First-principles data

[r2SCAN with HSE06 band edges] ordered Mg₀.₁₂₅Zn₀.₈₇₅Se (#216), Zn-on-Se antisite, Wyck. 16e, frac. coords [0.63, 0.63, 0.63]: unpaired electron count at charge +2 = 0.00, unpaired electron count at charge +1 = 1, unpaired electron count at charge 0 = 0.00, unpaired electron count at charge -1 = 1
[r2SCAN+rVV10] tetragonal Ba₂ZnN₂(110) on trigonal SiO₂(101̄0): minimum interfacial distance = 1.67 angstrom
[HSE06 + SOC] Ag₃Bi₃TiS₈ (#166): a-axis electrical conductivity per relaxation time σ/τ of the undoped material at 600 K = 0.0020 ×10¹⁸ per Ω m s, a-axis electrical conductivity per relaxation time σ/τ of the undoped material at 900 K = 0.072 ×10¹⁸ per Ω m s, c-axis electrical conductivity per relaxation time σ/τ of the undoped material at 600 K = 0.00090 ×10¹⁸ per Ω m s, c-axis electrical conductivity per relaxation time σ/τ of the undoped material at 900 K = 0.036 ×10¹⁸ per Ω m s
[r2SCAN] Ni3Ti-type HfPd₃: unscreened Drude plasma energy = 2.91 eV, minimum unscreened plasma energy over polarizations = 2.72 eV, ħω of the lowest plasmon = 9.84 eV, total solar absorptance of an opaque surface = 47 %, luminous transmittance T_lum for a 10 nm thin film = 11 %, width of the hyperbolic region = 0.00 eV
[r2SCAN] Li₃Ca₂SbO₆ (#12): G-modulus = 46 GPa, tensile modulus = 116 GPa
[r2SCAN] V₄Mn₂Zn₃C₃ (#15): m(Mn) = 2.69 μB
[r2SCAN+rVV10 with HSE06 band edges] In(101) on corundum-type In₂O₃(0001): electron injection barrier = -0.60 eV
[r2SCAN] C5Ge4Si7 (Pm): calculated density = 3.829 g/cm³, ⟨dNN⟩ = 1.934 angstrom, a-axis length = 7.245 angstrom, unit-cell parameter b = 2.733 angstrom, lattice parameter c = 12.10 angstrom, cell angle beta (conventional cell) = 98.00 °
[r2SCAN] YSc₂MgPt₄ (#166) (remark: metallic, and in good metals electrons carry most of the heat): B/G ratio = 3.30, vl = 3.80 km/s, transverse sound velocity = 1.77 km/s, Debye velocity = 1.99 km/s, characteristic Debye temperature Θ = 225 K, minimum lattice thermal conductivity = 0.59 W/(m·K)
[r2SCAN+U] MnP₂O₆ (manganese(II) metaphosphate) (#15), (111̄) slab, top layer O (out of P₂O₂), then P (out of PO), O (out of MnO), O, O and 2 O and, on the other side, top layer O, then Mn (out of MnO), O (out of PO), PO₂, O, O, P₂O (out of P₂O₂) and O: surface energy averaged over both terminations = 0.62 J/m2, occupied surface-state level above the bulk VBM = 0.22 eV, unoccupied surface-state position below the conduction band edge = 0.36 eV, mean tensile surface stress averaged over in-plane directions = 0.7 N/m
[r2SCAN + SOC] Cs2TlBiF6 (Fm-3m), electrons: maximum S²σ/τ at 300 K = 2.7 ×10¹⁰ W/(m K² s), maximum S²σ/τ at 600 K = 7.3 ×10¹⁰ W/(m K² s), maximum S²σ/τ at 900 K = 13 ×10¹⁰ W/(m K² s)
[r2SCAN+U] Rb4SrMn3F12 (Im-3m): electron DOS effective mass = 0.50 m₀, effective conduction band density of states (300 K) = 8.8e+18 cm^-3, E(next same-spin CB) − E(lowest CB) = 1.47 eV, hole effective mass = 4.9 m₀, density of states effective mass of holes = 11 m₀, effective density of states in the valence band at 300 K = 8.9e+20 cm^-3